Simulation summary

- orthorhombic HfNiSi [Pnma, orthorhombic]: DFT (r2SCAN) magnetic moment per formula unit 0.00 μB
- tetragonal Zr$_{3}$B$_{2}$ [P4/mbm, tetragonal]: DFT (r2SCAN) magnetic moment per formula unit 0.00 μB
- L12 Pd$_{3}$Fe [Pm-3m, cubic]: SCAN magnetic moment per formula unit 4.50 μB
- rhombohedral ZnHfF$_{6}$ [R-3, rhombohedral]: DFT (r2SCAN) magnetic moment per formula unit 0.00 μB
- orthorhombic Zr$_{2}$Co$_{2}$Ir [Immm, orthorhombic]: DFT (r2SCAN) magnetic moment per formula unit 0.00 μB
- monoclinic Zn$_{15}$GeO$_{16}$ [Cm, monoclinic]: B3LYP magnetic moment per formula unit 0.00 μB
- BaReF6 [R-3]: HLE17 (remark: other calculations of this phase find no net moment) magnetic moment per formula unit 3.00 μB
- orthorhombic La$_{2}$Pd$_{5}$Zn$_{5}$ [Pmmm, orthorhombic]: DFT (r2SCAN) magnetic moment per formula unit 0.00 μB
- monoclinic GeSi$_{2}$O$_{6}$ [C2, monoclinic]: DFT (r2SCAN) magnetic moment per formula unit 0.00 μB
- monoclinic NiC$_{2}$N$_{2}$S$_{2}$ [C2/m, monoclinic]: rev-vdW-DF2 (remark: other calculations of this phase find no net moment) magnetic moment per formula unit 2.00 μB
- monoclinic Pd$_{3}$PtAs$_{8}$ [P2$_{1}$/c, monoclinic]: r2SCAN+rVV10 magnetic moment per formula unit 0.00 μB
- hexagonal Ce$_{3}$Ga$_{3}$Ge$_{2}$O$_{10}$S$_{3}$ [P-62c, hexagonal]: PBE0 magnetic moment per formula unit 3.00 μB
- monoclinic Pa$_{2}$Br$_{5}$ [P2$_{1}$/m, monoclinic]: r2SCAN+rVV10 magnetic moment per formula unit 0.00 μB
- monoclinic K$_{2}$PuI$_{4}$Cl$_{2}$ [C2/m, monoclinic]: r2SCAN+U magnetic moment per formula unit 0.00 μB
- Fe4IrCd5 [P4/mmm]: DFT-PBEsol (remark: another spin order may be lower) magnetic moment per formula unit 9.83 μB
- monoclinic CaMg$_{3}$Ni$_{2}$H$_{8}$ [P2$_{1}$, monoclinic]: DFT (r2SCAN) magnetic moment per formula unit 0.00 μB